First-principles data

[DFT (r2SCAN)] VGe₂ (I4/mmm): magnitude of e²qQ/h at the Ge site = 2.28 MHz, highest zero-field quadrupole resonance frequency of the Ge nuclei = 0.380 MHz
[DFT (r2SCAN)] IrSbS (Pca2₁): d_NN(Ir–S) = 2.44 Å, d_NN(Sb–S) = 2.50 Å
[DFT (r2SCAN)] Ir₃LaRa₄O₁₂ (C2/m): V_zz(La) = -2.11 ×10²¹ V/m², La quadrupolar asymmetry parameter η_Q = 0.84, magnitude of e²qQ/h at the La site = 10.5 MHz, highest zero-field quadrupole resonance frequency of the La nuclei = 2.08 MHz
[hybrid DFT (HSE06)] K2Sc2PaS6 (C2/m): calculated direct band gap = 1.65 eV
[DFT (r2SCAN)] diamond(110) with a C₄₉-TiSi₂ overlayer: interfacial energy = 3.35 J/m2
[r²SCAN+rVV10] MoAgIO₆ (P-42₁m): density ρ = 5.55 g cm⁻³, atomisation energy per atom = 4.18 eV/atom
[PET-OMat-S (machine-learned potential)] W4C2SiGe (P-6m2): Hill shear modulus = 75.99 GPa, aggregate Young's modulus Y (VRH) = 205.4 GPa, elastic stiffness coefficient c11 = 304.0 GPa, elastic stiffness coefficient c12 = 148.3 GPa, elastic stiffness coefficient c13 = 220.9 GPa, elastic stiffness coefficient c33 = 332.7 GPa
[hybrid DFT (HSE06)] In₃PdNa₄O₈ (C2/m): largest magnitude of the magnetisation integrated over one Pd-centred atomic sphere = 0.56 μB, largest magnitude of the magnetisation integrated over one O-centred atomic sphere = 0.15 μB